Computed values

Cs2AgYCl6 [Fm-3m] / r2SCAN+rVV10 / C11 51.5 GPa / C12 21.6 GPa / C44 10.2 GPa
InB4PSb4 [I-4] / r2SCAN+rVV10 / heat of formation 0.28 eV per atom
c-BN (001)–VSn2 interface / DFT (r2SCAN) / interface energy E_int 4.36 J/m²
CrHfN [P4/nmm] / DFT (r2SCAN) / d_NN(Cr–N) 2.09 Å / d_NN(Hf–N) 2.22 Å